First-principles data

Within PET-OMAD-S (machine-learned potential), AlAuNb (space group No. 107) is found to have a unit cell volume (6 atoms) of 97.69 Å³.
alpha-rhombohedral B was studied in DFT-r2SCAN, where its unit cell volume (hexagonal axes, 36 atoms) equals 259.9 Å³ and its volume per atom equals 7.220 Å³.
Co6Dy6P17 (space group No. 217) was studied in DFT-PBE, where its unit cell volume equals 975.0 Å³, its number of formula units Z equals 2 and its volume per atom equals 16.81 Å³.
Within r2SCAN+U, Ti2RuO6 (space group P-421m) is found to have a unit cell volume of 189.4 Å³ and a number of formula units Z of 2.
Within DFT-PBEsol, LiAu4Sn (space group F-43m) is found to have a unit cell volume of 461.2 Å³ and a number of atoms in the cell of 24.
Within PBEsol+U, Cu2PrGe2 (space group No. 139) is found to have a unit cell volume (10 atoms) of 171.8 Å³.
Cd4Rh2Mn (space group No. 123) was studied in DFT-HSE06, where its unit cell volume (7 atoms) equals 132.4 Å³.
Within MACE-MPA-0 (machine-learned potential), Pd4CuAg (space group P-1) is found to have a unit cell volume (Z = 1) of 92.24 Å³.
Within DFT-r2SCAN, Nb7C2 (space group P21) is found to have a unit cell volume (Z = 2) of 283.7 Å³ and a volume per atom of 15.76 Å³.
In2O (space group No. 224) was studied in DFT-PBE, where its unit cell volume equals 136.0 Å³, its number of atoms in the cell equals 6 and its volume per atom equals 22.66 Å³.
Within DFT-r2SCAN, Ge (space group No. 139) is found to have a unit cell volume of 193.6 Å³, a number of atoms in the cell of 8 and a volume per atom of 24.20 Å³.
Na2Se3 (space group No. 36) was studied in PET-OMat-S (machine-learned potential), where its unit cell volume equals 508.2 Å³ and its number of atoms in the cell equals 20.
Ba-I was studied in DFT-PBEsol, where its unit cell volume (2 atoms) equals 116.3 Å³.
Within DFT-HSE06, HgCdMgSeTe2 (space group No. 1) is found to have a unit cell volume (6 atoms) of 194.2 Å³.
Within DFT-r2SCAN, CuNiNb6 (space group No. 200) is found to have a unit cell volume of 131.5 Å³ and a number of formula units Z of 1.
Within DFT-PBE, CoCaO2 (space group No. 123) is found to have a unit cell volume (4 atoms) of 47.00 Å³.